formula & space group & case & theory & remark & result \\
\hline
baddeleyite-type hafnium oxide & - & complex formed by a missing O atom and a C-on-O substitution & r²SCAN & C_O–v_O(+6) may not be converged & transition level above valence band (+6/+4) 1.56 eV \\
BaAs$_{3}$ & C2/m, No. 12 & -0.8% biaxial strain in the (001) plane & HSE06 & - & calculated band gap 0.00 eV \\
VP$_{2}$S$_{6}$ & P1, No. 1 & at 600 K & r2SCAN+rVV10 & - & lattice thermal conductivity (a) 4.8 W/(m K); lattice thermal conductivity (b) 4.6 W/(m K); lattice thermal conductivity (c) 1.7 W/(m K) \\
CuOsC$_{5}$N$_{6}$O & I4mm, No. 107 & - & r²SCAN & - & formation energy 0.23 eV per atom \\
MnSbO$_{2}$I & P2$_{1}$/m, No. 11 & on the lattice of CdSbO2I & r²SCAN & - & largest spin moment on one atom 4.420 μB \\
Si$_{5}$C$_{3}$Ge$_{2}$ & I-4m2, No. 119 & -1.6% biaxial strain in the (001) plane & HSE06 & - & calculated band gap 0.00 eV \\
Al$_{2}$SiTe & I-42d, No. 122 & - & r²SCAN & doubtful & mean electron effective mass 0.34 electron masses \\
WMg$_{4}$O$_{5}$ & I4/m, No. 87 & - & r2SCAN+U & - & largest atomic moment 0.92 μB; magnetisation 0.00 T; lead of parallel spins over the best other order -137 meV per magnetic atom \\
AlAg$_{2}$Ca$_{8}$ & C2/m, No. 12 & - & r²SCAN & - & width of hyperbolic range 0.00 eV; mean interband ε2 from 800 to 2500 nm 41 \\
YBaBS$_{4}$ & P2$_{1}$/m, No. 11 & - & r²SCAN & elastically unstable & elastic constant (C11) 89.3 GPa; elastic constant (C12) 30.4 GPa; elastic constant (C13) 32.6 GPa; elastic constant (C22) 91.2 GPa; elastic constant (C23) 27.5 GPa; elastic constant (C33) 109 GPa \\
GaBa$_{2}$O$_{3}$Cl & P4/nmm, No. 129 & - & r²SCAN & - & density 5.717 g/cm³; mean distance to the nearest neighbour 2.334 Å; lattice constant a 4.021 Å; lattice constant c 15.37 Å; mean distance from the Ga site to its 5 nearest neighbours 2.008 Å \\
stannite-type CZTS & - & electron transport & HSE06 with spin–orbit coupling & - & Seebeck coefficient at 900 K (doping 1e+18 per cm³) -438 μV/K; Seebeck coefficient at 900 K (doping 1e+19 per cm³) -250 μV/K; Seebeck coefficient at 900 K (doping 1e+20 per cm³) -124 μV/K \\